compound & symmetry & functional & result \\
\hline
Zr$_3$Cu$_2$Zn & Fd$\bar{3}$m & r2SCAN & superconducting energy gap 1.2 meV; relative width of the superconducting gap distribution 35 %; London length λ$_L$ 120 nm; SC coherence length (ξ) 18 nm; γ (with electron-phonon mass enhancement) 25 mJ/(K² mol of formula units); N(E$_F$) for both spins 0.87 per eV per atom \\
La3Ir2B2N3 & I4/mmm & PBEsol + spin-orbit coupling & superconducting energy gap 0.028 meV; London length λ$_L$ 83 nm; SC coherence length (ξ) 2400 nm; γ (with electron-phonon mass enhancement) 7.7 mJ/(K² mol of formula units); N(E$_F$) for both spins 0.24 per eV per atom; ħΩ_p 2.8 eV \\